First-principles data

At the DFT (r2SCAN) level, InAuSr3 (C2/m) shows a Re εr at 633 nm wavelength of -7.2 and an imaginary part of the dielectric function at 633 nm of 11.
According to DFT (r2SCAN), AlPdLa (P-62m) has a Re εr at 633 nm wavelength of -0.55 and an imaginary part of the dielectric function at 633 nm of 19.
At the DFT (r2SCAN) level, Al2Rh3Hf (P4/mmm) shows a Re εr at 633 nm wavelength of -0.29 and an imaginary part of the dielectric function at 633 nm of 21.
According to DFT (r2SCAN), Fe4MnW (F-43m) has a Re εr at 633 nm wavelength of 2.9 and an imaginary part of the dielectric function at 633 nm of 35.
At the DFT (r2SCAN) level, AlGa6Zn5 (C2/m) shows a Re εr at 633 nm wavelength of -17 and an imaginary part of the dielectric function at 633 nm of 27.
According to DFT (r2SCAN), Li2In (Cmcm) has a Re εr at 633 nm wavelength of 0.73 and an imaginary part of the dielectric function at 633 nm of 14.
At the DFT (r2SCAN) level, Sc2Pt2Al (C2/c) shows a Re εr at 633 nm wavelength of -1.5 and an imaginary part of the dielectric function at 633 nm of 15.
According to r²SCAN+rVV10, HgPbO (P4/nmm) has a Re εr at 633 nm wavelength of 16 and an imaginary part of the dielectric function at 633 nm of 1.6.